Computed values

1. CoNi2Ge6 (I4/mmm, #139): PET-OMat-S (machine-learned potential) volume of the conventional unit cell 276.4 Å³, number of atoms in the cell 18, volume per atom 15.36 Å³
2. CoAlSi (F-43m): N12 cell volume 158.9 Å³, number of formula units Z 4
3. CsNiO2F (Cmcm, #63): r2SCAN+U cell volume V (20 atoms) 344.4 Å³
4. Fe5Sn (Cmmm): DFT (r2SCAN) cell volume V 159.6 Å³, number of atoms in the cell 12
5. YAlO3 (C2/c, #15): DFT (r2SCAN) unit cell volume (Z = 12) 609.0 Å³
6. ZnSnO3 (R32, #155): DFT (PBEsol) cell volume V (hexagonal axes, 30 atoms) 343.1 Å³, volume per atom 11.44 Å³
7. Sc4Fe3CoRh4 (P2/m, #10): PET-OMat-S (machine-learned potential) cell volume V (Z = 1) 185.2 Å³
8. Na2InGaTe4 (Amm2, #38): SevenNet-l3i5 (machine-learned potential) conventional cell volume (16 atoms) 604.3 Å³, volume per atom 37.77 Å³
9. Ti2TaNbCu2Al10 (I4/mmm, #139): hybrid DFT (HSE06) conventional cell volume 498.4 Å³, number of atoms in the cell 32
10. Sr2Ag2AsPO8 (Amm2, #38): DFT (r2SCAN) volume of the conventional unit cell (28 atoms) 409.6 Å³, volume per atom 14.63 Å³
11. Ge2CuS3 (P-3m1, #164): DFT (PBEsol) unit-cell volume (Z = 1) 100.3 Å³, volume per atom 16.72 Å³
12. YInAl2 (P4/mmm, #123): DFT (r2SCAN) unit cell volume 83.36 Å³, number of formula units Z 1, volume per atom 20.84 Å³
13. Ni3Cu (Pmm2, #25): PET-OMat-S (machine-learned potential) volume of the conventional unit cell 44.01 Å³, number of formula units Z 1, volume per atom 11.00 Å³
14. Cs3ReO5 (P3_121, #152): hybrid DFT (HSE06) conventional cell volume 611.8 Å³, number of formula units Z 3, volume per atom 22.66 Å³
15. TlBiO2Br2 (Pmmn, #59): vdW-DF3-opt2 volume of the conventional unit cell (12 atoms) 266.5 Å³
16. Hg2SiO4 (Fddd, #70): r2SCAN+rVV10 volume of the conventional unit cell (56 atoms) 771.7 Å³, volume per atom 13.78 Å³